First-principles data

1. ZrNbCu2Sn4 in P4mm: r2SCAN spectral reflectance R(λ) at 450 nm 53 %, spectral reflectance R(λ) at 550 nm 57 %, spectral reflectance R(λ) at 633 nm 56 %, spectral reflectance R(λ) at 650 nm 56 %
2. TiWN2 in P4/mmm: r2SCAN spectral reflectance R(λ) at 450 nm 79 %, spectral reflectance R(λ) at 550 nm 88 %, spectral reflectance R(λ) at 633 nm 90 %, spectral reflectance R(λ) at 650 nm 90 %
3. Ba3Pt3Zn8 in Immm: r2SCAN spectral reflectance R(λ) at 450 nm 42 %, spectral reflectance R(λ) at 550 nm 52 %, spectral reflectance R(λ) at 633 nm 59 %, spectral reflectance R(λ) at 650 nm 60 %
4. Ag3TeS in R-3: r2SCAN spectral reflectance R(λ) at 450 nm 37 %, spectral reflectance R(λ) at 550 nm 33 %, spectral reflectance R(λ) at 633 nm 28 %, spectral reflectance R(λ) at 650 nm 26 %
5. TaSi in P213: r2SCAN spectral reflectance R(λ) at 450 nm 46 %, spectral reflectance R(λ) at 550 nm 49 %, spectral reflectance R(λ) at 633 nm 50 %, spectral reflectance R(λ) at 650 nm 50 %
6. LaAuGa in P-6m2: r2SCAN spectral reflectance R(λ) at 450 nm 47 %, spectral reflectance R(λ) at 550 nm 48 %, spectral reflectance R(λ) at 633 nm 51 %, spectral reflectance R(λ) at 650 nm 51 %
7. VCoRhZn in P4mm: r2SCAN spectral reflectance R(λ) at 450 nm 59 %, spectral reflectance R(λ) at 550 nm 56 %, spectral reflectance R(λ) at 633 nm 57 %, spectral reflectance R(λ) at 650 nm 57 %
8. Sc3NiPd2Sn3 in P-62m: r2SCAN spectral reflectance R(λ) at 450 nm 48 %, spectral reflectance R(λ) at 550 nm 51 %, spectral reflectance R(λ) at 633 nm 50 %, spectral reflectance R(λ) at 650 nm 50 %
9. La2Ag4Zn3Ga in P-4m2: r2SCAN spectral reflectance R(λ) at 450 nm 59 %, spectral reflectance R(λ) at 550 nm 67 %, spectral reflectance R(λ) at 633 nm 68 %, spectral reflectance R(λ) at 650 nm 70 %
10. Heusler Ni2MnSb: r2SCAN spectral reflectance R(λ) at 450 nm 48 %, spectral reflectance R(λ) at 550 nm 43 %, spectral reflectance R(λ) at 633 nm 39 %, spectral reflectance R(λ) at 650 nm 40 %
11. Ta4C2PS in P-6m2: r2SCAN spectral reflectance R(λ) at 450 nm 45 %, spectral reflectance R(λ) at 550 nm 51 %, spectral reflectance R(λ) at 633 nm 59 %, spectral reflectance R(λ) at 650 nm 61 %
12. PdInBi in Cmcm: r²SCAN+rVV10 spectral reflectance R(λ) at 450 nm 62 %, spectral reflectance R(λ) at 550 nm 64 %, spectral reflectance R(λ) at 633 nm 66 %, spectral reflectance R(λ) at 650 nm 66 %
13. Sr3Ag2Al7 in R-3m: r2SCAN spectral reflectance R(λ) at 450 nm 58 %, spectral reflectance R(λ) at 550 nm 60 %, spectral reflectance R(λ) at 633 nm 61 %, spectral reflectance R(λ) at 650 nm 62 %
14. Y2Pd8As in P4/mmm: r2SCAN spectral reflectance R(λ) at 450 nm 52 %, spectral reflectance R(λ) at 550 nm 53 %, spectral reflectance R(λ) at 633 nm 55 %, spectral reflectance R(λ) at 650 nm 55 %
15. Ti3Ni12Sn in P4/mmm: r2SCAN spectral reflectance R(λ) at 450 nm 65 %, spectral reflectance R(λ) at 550 nm 64 %, spectral reflectance R(λ) at 633 nm 67 %, spectral reflectance R(λ) at 650 nm 68 %
16. V2Fe3Si in P6_3/mmc: r2SCAN spectral reflectance R(λ) at 450 nm 57 %, spectral reflectance R(λ) at 550 nm 56 %, spectral reflectance R(λ) at 633 nm 57 %, spectral reflectance R(λ) at 650 nm 57 %
17. Pd2PtCu3 in Cmmm: r2SCAN spectral reflectance R(λ) at 450 nm 56 %, spectral reflectance R(λ) at 550 nm 58 %, spectral reflectance R(λ) at 633 nm 64 %, spectral reflectance R(λ) at 650 nm 64 %
18. Ni5PdZn6 in Cmmm: r2SCAN spectral reflectance R(λ) at 450 nm 45 %, spectral reflectance R(λ) at 550 nm 58 %, spectral reflectance R(λ) at 633 nm 61 %, spectral reflectance R(λ) at 650 nm 61 %
19. Ta2Co2Au in P4/mbm: r2SCAN spectral reflectance R(λ) at 450 nm 52 %, spectral reflectance R(λ) at 550 nm 53 %, spectral reflectance R(λ) at 633 nm 50 %, spectral reflectance R(λ) at 650 nm 50 %
20. Ba3Al2Si2 in Immm: r2SCAN spectral reflectance R(λ) at 450 nm 43 %, spectral reflectance R(λ) at 550 nm 40 %, spectral reflectance R(λ) at 633 nm 39 %, spectral reflectance R(λ) at 650 nm 40 %
21. Zr3Zn4 in I4/mmm: r2SCAN spectral reflectance R(λ) at 450 nm 50 %, spectral reflectance R(λ) at 550 nm 52 %, spectral reflectance R(λ) at 633 nm 53 %, spectral reflectance R(λ) at 650 nm 54 %
22. NbRuP in Pnma: r2SCAN spectral reflectance R(λ) at 450 nm 56 %, spectral reflectance R(λ) at 550 nm 56 %, spectral reflectance R(λ) at 633 nm 57 %, spectral reflectance R(λ) at 650 nm 57 %
23. Pd4SiP in Pnma: r2SCAN spectral reflectance R(λ) at 450 nm 50 %, spectral reflectance R(λ) at 550 nm 51 %, spectral reflectance R(λ) at 633 nm 52 %, spectral reflectance R(λ) at 650 nm 53 %
24. V2RuGa in Immm: r2SCAN spectral reflectance R(λ) at 450 nm 57 %, spectral reflectance R(λ) at 550 nm 58 %, spectral reflectance R(λ) at 633 nm 56 %, spectral reflectance R(λ) at 650 nm 57 %